First-principles data

LaPd4CuSb2 (R-3m); DFT-r2SCAN; La 5d partial density of states at the Fermi level per eV per La atom 0.63; La 4f partial density of states at the Fermi level per eV per La atom 0.089; Pd 4d partial density of states at the Fermi level per eV per Pd atom 0.32; Cu 3d partial density of states at the Fermi level per eV per Cu atom 0.18; Sb 5s partial density of states at the Fermi level per eV per Sb atom 0.044; Sb 5p partial density of states at the Fermi level per eV per Sb atom 0.57
orthorhombic Cd2K2F7 (Cmmm); DFT-r2SCAN; Cd local moment 0.07 μ_B
monoclinic Ba2Cm(BO3)2Cl (P21/m); DFT-r2SCAN; M_tot 0.00 μB per formula unit
rhombohedral PuAgF6 (R-3); r2SCAN+U; atomic volume 18.4 Å3/atom
tetragonal B4AsBi3 (I-42m); DFT (LDA); atomic volume 17.9 Å3/atom
tetragonal PtPd9Ti2 (P4/mmm); DFT-r2SCAN; DOS at EF with SOC 0.68 per eV per atom
LaCeMn2Sb2O2 (P4mm); DFT-r2SCAN; Mn quadrupolar coupling constant CQ (absolute value) 8.96 MHz; highest zero-field quadrupole resonance frequency of the Mn nuclei 2.68 MHz; EFG Vzz (O) -0.41 ×10²¹ V/m²; oxygen electric field gradient (EFG) asymmetry parameter 0.91; O quadrupolar coupling constant CQ (absolute value) 0.257 MHz; highest zero-field quadrupole resonance frequency of the O nuclei 0.069 MHz
monoclinic Ga6CaTe10 (C2); DFT-HSE06; calculated smallest direct band-gap energy Eg,dir 1.85 eV; calculated band gap with SOC 1.42 eV; calculated smallest direct gap including spin–orbit coupling (SOC) 1.65 eV
SrCo3Ga2 (P6/mmm); DFT-r2SCAN; Co 3d PDOS per atom integrated over occupied states 7.9; occupied Co 3d band center relative to the Fermi level -1.99 eV; Ga 4s PDOS per atom integrated over occupied states 1.3; occupied Ga 4s band center relative to the Fermi level -6.78 eV; Ga 4p PDOS per atom integrated over occupied states 2.6; occupied Ga 4p band center relative to the Fermi level -2.97 eV
amorphous Sb25Ge19Se56; DFT-r2SCAN (remark: a learned potential made the glass); static dielectric constant 20.286
CoPdP (P4/nmm); optB86b-vdW (remark: doubtful: it includes the strain energy of another functional's geometry); formation energy from the elements -0.62 eV atom⁻¹
trigonal Ag2CuPt3 (P-3m1); DFT-r2SCAN; mean Bader atomic volume of platinum 17.1 Å³; mean Bader atomic volume of copper 10.8 Å³; mean Bader atomic volume of silver 14.6 Å³